Computed values

AM05 run on rock-salt YSb (space group Fm-3m) finished: volume of the unit cell = 229.6 Å³, number of atoms in the cell = 8
LDA run on AgMo₃ intermetallic (space group Cmmm, orthorhombic) finished: volume of the conventional unit cell (Z = 2) = 122.4 Å³, volume per atom = 15.30 Å³